DFT results

intermetallic UAl (#63), element: Al | r²SCAN | mean screening shift of the Al 2p3/2 core level: 0.06 eV